Calculated properties

compound; space group; method; result
monoclinic CaSF; C2/m; SevenNet-0 (machine-learned potential); "unit cell volume 233.8 Å³; number of atoms in the cell 12"
orthorhombic Ga5N3O3; Pmm2; HSE06; unit cell volume (Z = 1) 136.4 Å³
monoclinic RhCa3O6; P2_1/c; r²SCAN; "unit cell volume 253.6 Å³; number of formula units Z 2"
tetragonal Al4CuNb5; P4/mmm; r²SCAN; "unit cell volume 162.7 Å³; number of formula units Z 1"
hexagonal InTa3; P6_3/mmc; HSE03; unit cell volume (Z = 2) 151.0 Å³
Bi2Ge2Se7; C2/m; MACE-MPA-0 (machine-learned potential); "unit cell volume 692.5 Å³; number of atoms in the cell 22"
NpSb; Fm-3m; PBEsol; "unit cell volume (Z = 4) 228.9 Å³; volume per atom 28.62 Å³"
CoTe; P63/mmc; r²SCAN; unit cell volume (4 atoms) 74.64 Å³
tetragonal SnSc2; P4/nmm; PET-MAD-S 1.6 (machine-learned potential); unit cell volume (Z = 2) 144.6 Å³
In3Al3N4P2; P3m1; MACE-MPA-0 (machine-learned potential); unit cell volume (12 atoms) 192.3 Å³
infinite-layer CuCaO2; -; PBEsol; "unit cell volume 46.12 Å³; number of atoms in the cell 4"
monoclinic AlGa2N3; Cm; MACE-MPA-0 (machine-learned potential); "unit cell volume 272.7 Å³; number of atoms in the cell 24"